Calculations on Cs$_4$AgI$_3$ in Cmmm with r2SCAN with spin–orbit coupling yield a valence-band spin-splitting energy of 0.00 meV, an α (VB spin splitting) of 0.00 eV Å, a SOC-induced conduction-band spin splitting of 0.00 meV and a spin-splitting coefficient α$_{CB}$ of 0.00 eV Å. With r2SCAN with spin–orbit coupling, we obtain for Cd$_2$P$_3$Cl in C2/c a valence-band spin-splitting energy of 0.00 meV, an α (VB spin splitting) of 0.00 eV Å, a SOC-induced conduction-band spin splitting of 0.00 meV and a spin-splitting coefficient α$_{CB}$ of 0.00 eV Å. With r2SCAN with spin–orbit coupling, we obtain for fransoletite (Ca$_3$Be$_2$(HPO$_4$)$_2$(PO$_4$)$_2$·4H$_2$O) a valence-band spin-splitting energy of 0.00 meV, an α (VB spin splitting) of 0.00 eV Å, a SOC-induced conduction-band spin splitting of 0.00 meV and a spin-splitting coefficient α$_{CB}$ of 0.00 eV Å. Calculations on Bi(TeO$_3$)F in P2$_1$/m with r2SCAN with spin–orbit coupling yield a valence-band spin-splitting energy of 0.00 meV, an α (VB spin splitting) of 0.00 eV Å, a SOC-induced conduction-band spin splitting of 0.00 meV and a spin-splitting coefficient α$_{CB}$ of 0.00 eV Å. Calculations on K$_2$TlNpO$_5$ in Immm with r2SCAN with spin–orbit coupling yield a valence-band spin-splitting energy of 0.00 meV, an α (VB spin splitting) of 0.00 eV Å, a SOC-induced conduction-band spin splitting of 0.00 meV and a spin-splitting coefficient α$_{CB}$ of 0.00 eV Å. Calculations on RaPbSi2O6 in Cmcm with r2SCAN with spin–orbit coupling yield a valence-band spin-splitting energy of 0.00 meV, an α (VB spin splitting) of 0.00 eV Å, a SOC-induced conduction-band spin splitting of 0.00 meV and a spin-splitting coefficient α$_{CB}$ of 0.00 eV Å. With r2SCAN with spin–orbit coupling, we obtain for celestine (SrSO$_4$) a valence-band spin-splitting energy of 0.00 meV, an α (VB spin splitting) of 0.00 eV Å, a SOC-induced conduction-band spin splitting of 0.00 meV and a spin-splitting coefficient α$_{CB}$ of 0.00 eV Å. With r2SCAN with spin–orbit coupling, we obtain for α-AlF3 in R-3c a valence-band spin-splitting energy of 0.00 meV, an α (VB spin splitting) of 0.00 eV Å, a SOC-induced conduction-band spin splitting of 0.00 meV and a spin-splitting coefficient α$_{CB}$ of 0.00 eV Å.